Simulation summary

| crystal | symmetry | theory | result |
|---|---|---|---|
| La₃Ni₄Si₄ | Immm | r2SCAN | electron occupation of the 5d subshell per lanthanum atom 2.2; band center ε_5d − EF of occupied La states -2.54 eV; electron occupation of the 4f subshell per lanthanum atom 0.2; band center ε_4f − EF of occupied La states -1.70 eV; electron occupation of the 3d subshell per nickel atom 8.9; band center ε_3d − EF of occupied Ni states -1.95 eV |
| K₂CdNiF₆ | Fm3̄m | r2SCAN+U | conduction-band density-of-states effective mass 0.51 m₀; 300 K effective density of conduction-band states NC 9.2e+18 cm⁻³; energy difference from the first conduction band to the next with the same spin 0.56 eV; effective mass (holes) 1.2 m₀; hole density-of-states effective mass 2.5 m₀; hole effective density of states (Nv) at room temperature 9.7e+19 cm⁻³ |